LiCaSb(100) surface (space group Pnma, #62), Ca-terminated, with Li beneath, from the bulk band edges / r2SCAN / surface electron affinity (EA): 1.0 eV
Ag2ScAlO4 (space group P-3m1), 1 + 1 superlattice / r2SCAN (remark: doubtful: two programs disagree under PBEsol) / lattice thermal conductivity parallel to c (300 K): 23.04 W/m-K
BaFe₂CmO₅ (space group P4/mmm, #123) / r2SCAN+U / energy separation to the next valence band of the same spin: 1.06 eV
Ca₁₁Si₄O₁₈S (space group I4/mmm, #139) / r2SCAN / Bader volume averaged over Ca sites: 12.3 Å³ / Bader volume averaged over Si sites: 2.8 Å³ / Bader volume averaged over O sites: 16.5 Å³ / Bader volume averaged over S sites: 35.8 Å³
MgPd3Au4 (space group C222) / r2SCAN / interband imaginary permittivity ε″ at 3 eV: 9.8 / interband imaginary permittivity ε″ at 5 eV: 5.0
Cs₄Rb₂Zn₂O₅ (space group C2/m, #12) / HSE06 / theoretical E_gap: 3.0 eV
Cd₄TeSe₂S (space group I-42m, #121), fluorine incorporated on the tellurium sublattice / DD-RSH-CAM / charge-state transition level (+/0) referenced to the VBM: 1.99 eV / charge-state transition level (+/0) under the CBM: 0.02 eV
ScHf₂Zn₆ (space group P6/mmm, #191) / r2SCAN / product of resistivity and electron mean free path along the least favourable axis: 17.2 ×10⁻¹⁶ Ω m²
KH2SCl (space group Pmma) / r2SCAN+rVV10 shifted to the HSE06 gap / lowest photon energy with direct absorption coefficient α_dir ≥ 1 μm⁻¹: 6.08 eV / theoretical absorption onset relative to the band gap: 0.41 eV / lowest photon energy with direct absorption coefficient α_dir ≥ 10 μm⁻¹: 6.75 eV / optical absorption coefficient for vertical transitions at a wavelength of 589 nm: 0.00 per μm / limiting efficiency of a 0.5-micrometre-thick solar cell based on the direct absorption spectrum: 0.0 %
brannerite-type magnesium metavanadate, chromium incorporated on the magnesium sublattice / HSE06 (remark: further charges may be stable) / charge-state transition level (4+/+) referenced to the VBM: 0.75 eV / charge-state transition level (4+/+) under the CBM: 3.41 eV / charge-state transition level (+/0) referenced to the VBM: 3.22 eV / charge-state transition level (+/0) under the CBM: 0.94 eV / charge-state transition level (0/-) referenced to the VBM: 3.61 eV / charge-state transition level (0/-) under the CBM: 0.54 eV
MoWS2Se2 (space group Cm) / SCAN+rVV10 (remark: doubtful: it includes the strain energy of another functional's geometry) / formation enthalpy: -0.8 eV atom⁻¹
ZrCr₂CP (space group Cmcm, #63) / r2SCAN / DOS at the Fermi level: 0.41 per eV per atom
Ti3Mo2Si2C7 (space group R3m) / AM05 (remark: doubtful: it includes the strain energy of another functional's geometry) / formation enthalpy: 0.1 eV atom⁻¹
C₁₄H₁₈O₃ (space group P1, #1) / r2SCAN+rVV10 / formation enthalpy: -0.2 eV atom⁻¹
SiGe (space group P-3m1, #164), +0.75% biaxial strain in the (0001) plane / HSE06 / theoretical minimum direct band gap: 0.699 eV / E_strain: 1.356 meV per atom / avg. in-plane stress (+ = tension): 1.586 GPa
C15 LaNi₂(100) surface, terminated by a half layer of La, with 2 Ni beneath / r2SCAN / scalar surface stress ½ Tr f (positive if tensile): 1.8 N/m